Task: estimate the HSE result for FeB-type TiSi (+1.6% (100) biaxial strain, out-of-plane dimension fixed).
Answer: lowest zone-centre optic mode frequency (negative when imaginary) 171.3 cm-1